Simulation summary

Crystal & Space group & Functional & Result \\
\hline
Ca-Ir-In compound Ca$_2$Ir$_2$In$_3$ & C2/m, monoclinic & r2SCAN & imaginary part of the dielectric constant due to interband transitions at 3 eV 12; imaginary part of the dielectric constant due to interband transitions at 5 eV 6.0 \\
Sr-Au-Al compound Sr$_2$AuAl & P2$_1$/m, monoclinic & r2SCAN & imaginary part of the dielectric constant due to interband transitions at 3 eV 5.1; imaginary part of the dielectric constant due to interband transitions at 5 eV 4.7 \\
ordered Mg$_{0.5}$Zn$_{0.5}$Zr & Cm, monoclinic & r2SCAN & imaginary part of the dielectric constant due to interband transitions at 3 eV 14; imaginary part of the dielectric constant due to interband transitions at 5 eV 7.5 \\
Y$_4$PtAsS$_2$ & P2/m, monoclinic & r2SCAN & imaginary part of the dielectric constant due to interband transitions at 3 eV 7.7; imaginary part of the dielectric constant due to interband transitions at 5 eV 8.0 \\
LiBaTe$_2$ (lithium barium telluride) & P4/nmm, tetragonal & r2SCAN+rVV10 & imaginary part of the dielectric constant due to interband transitions at 0.5 eV 0.21; imaginary part of the dielectric constant due to interband transitions at 0.75 eV 0.09; imaginary part of the dielectric constant due to interband transitions at 1 eV 0.11; imaginary part of the dielectric constant due to interband transitions at 1.25 eV 0.37; imaginary part of the dielectric constant due to interband transitions at 1.5 eV 0.51; imaginary part of the dielectric constant due to interband transitions at 2 eV 0.69 \\
Y-Cu-Au-Ga compound Y$_2$Cu$_4$AuGa$_3$ & P-4m2, tetragonal & r2SCAN & imaginary part of the dielectric constant due to interband transitions at 0.5 eV 113; imaginary part of the dielectric constant due to interband transitions at 0.75 eV 50; imaginary part of the dielectric constant due to interband transitions at 1 eV 29; imaginary part of the dielectric constant due to interband transitions at 1.25 eV 19; imaginary part of the dielectric constant due to interband transitions at 1.5 eV 15; imaginary part of the dielectric constant due to interband transitions at 2 eV 6.2 \\
Ta4Mn3Ru & Pmmm & r2SCAN & imaginary part of the dielectric constant due to interband transitions at 0.5 eV 29; imaginary part of the dielectric constant due to interband transitions at 0.75 eV 21; imaginary part of the dielectric constant due to interband transitions at 1 eV 17; imaginary part of the dielectric constant due to interband transitions at 1.25 eV 18; imaginary part of the dielectric constant due to interband transitions at 1.5 eV 21; imaginary part of the dielectric constant due to interband transitions at 2 eV 31 \\
palladium monotelluride & Imm2, orthorhombic & r2SCAN & imaginary part of the dielectric constant due to interband transitions at 3 eV 5.2; imaginary part of the dielectric constant due to interband transitions at 5 eV 6.3 \\